DFT results

When the (210) surface of ScRhB2 (Pnma) is calculated with r²SCAN, the workfunction is 3.75 eV. When the (110) surface plane of Mg4RhCu (I422, tetragonal) (terminated by 2 Mg over Mg) is calculated with r²SCAN, the workfunction is 3.67 eV. When the (001) surface plane of AgIn4 (I4/m, tetragonal) (4.9 Å thick layer) is calculated with HISS (remark: doubtful), the workfunction is 4.26 eV. We ran r²SCAN on the (10-10) surface plane of Y8CuAl3 (P63mc, hexagonal) (terminated by 2 Y over Y) and found that its workfunction is 3.00 eV. When the (001) surface of HfCuSi (Pnma) is calculated with r²SCAN, the workfunction is 4.56 eV. When the (11-20) surface plane of PrMgPt (P-62m, hexagonal) (terminated by Mg over 2 Pr) is calculated with r²SCAN, the workfunction is 2.87 eV. We ran r²SCAN on the (011) surface of CaYRh2Zn (Imm2) (ending in half a plane of Zn over Rh and Ca) and found that its workfunction is 3.46 eV. We ran GGA-PBEsol on the (110) surface of ScPd (Pm-3m) and found that its workfunction is 3.65 eV. When the (101) surface of La2NiBi (Pnma) (ending in Bi over La) is calculated with r²SCAN+rVV10, the workfunction is 3.53 eV. We ran r²SCAN on the (100) surface plane of Ba4Pt6O19 (I23, cubic) and found that its workfunction is 5.49 eV. When the (100) surface plane of Pd6CuAl2 (Fmmm, orthorhombic) (8.0 Å thick layer) is calculated with HSE, the workfunction is 4.63 eV. We ran r²SCAN on the (110) surface plane of ZrCoBC (P4/nmm, tetragonal) and found that its workfunction is 3.86 eV. We ran GGA-PBEsol on a slab cut parallel to the (110) plane of MgZrPd2 (roughly 9 Å in thickness, outermost Mg sites occupied by Ga) and found that its workfunction is 4.03 eV. We ran rev-vdW-DF2 on the (10-10) surface plane of Nb2W3Mo4 (P-3m1, trigonal) (7.7 Å thick layer) and found that its workfunction is 4.31 eV. We ran GGA-PBEsol on the (041) surface plane of Zr3Co (Cmcm, orthorhombic) (spin polarization neglected) and found that its workfunction is 3.55 eV. When the (100) surface plane of SrB6 (strontium hexaboride) (Pm-3m, cubic) is calculated with r²SCAN, the workfunction is 3.09 eV. In the lab, SrB6 (Pm-3m) shows a work function of 2.67 eV (thermionic emission). When the (100) surface plane of BaMg2Pt (Cmcm, orthorhombic) (terminated by BaMg2Pt over BaMg2Pt) is calculated with r²SCAN, the workfunction is 3.01 eV. We ran r²SCAN on the (001) surface plane of Ta11Ru (Immm, orthorhombic) (terminated by 3 Ta over Ta) and found that its workfunction is 4.91 eV. When the (100) surface plane of Y4CON2 (I4/mmm, tetragonal) (terminated by Y4CON2 over Y4CON2) is calculated with r²SCAN, the workfunction is 2.69 eV. When the (211) surface plane of TaTc (Pm-3m, cubic) is calculated with r²SCAN, the workfunction is 3.90 eV. We ran r²SCAN on the (10-12) surface plane of Sc3Al (P63/mmc, hexagonal) and found that its workfunction is 3.35 eV. When the (101) surface plane of MnAu4Ag (P4/mmm, tetragonal) (9.4 Å thick layer) is calculated with GGA-PBEsol (remark: not the ground state), the workfunction is 4.86 eV. When the (110) surface plane of GdB12 (gadolinium dodecaboride) (Fm-3m, cubic) (terminated by GdB2 over 5 B) is calculated with r²SCAN, the workfunction is 3.43 eV. We ran r²SCAN on the (102) surface plane of FeB-type manganese monoboride (Pnma, orthorhombic) and found that its workfunction is 4.60 eV.